Calculated properties

With r2SCAN, we obtain for CaMn2Sb2 (P-3m1) (using the CaMn2Bi2 cell parameters) a net moment of 2.0 μB/atom.
With PBEsol, we obtain for Hf2MoN3 (Immm) an elastic Debye temperature of 451.9 K.
With PBE+D3, we obtain for filled skutterudite CeFe4P12 a spin moment of Ce of 0.00 μB.
With r²SCAN+rVV10, we obtain for Al(110)/ML Bi2Te3 a unrelaxed work of separation of 0.663 J/m², a spacing of 2.558 Å and a work function of the contact of 4.149 eV.
With r²SCAN+rVV10, we obtain for non-crystalline Ta0.36Bi0.14Te0.5O2.11 (remark: a learned potential made the glass; this method failed its lab check; its conductivities tend to be low) a Allen-Feldman thermal conductivity at 300 K of 0.566 W/(m K) and a thermal diffusivity at 300 K of 0.267 mm²/s.
Calculations on the (210) surface of anglesite (PbSO4) (Pnma) (ending in O over O and PbSO2) with r2SCAN yield a surface energy of 0.3 J/m2.
Calculations on KAu(SeO4)2 (C2/m) with r2SCAN yield a hole mass (along b) of 1.9 m_e and a hole mass (at 11° from the normal to the bc plane) of 21 m_e.
With HSE06, we obtain for Li4IrO4 (C2/m) (remark: not the ground state) a largest spin moment on one atom of 1.464 μB.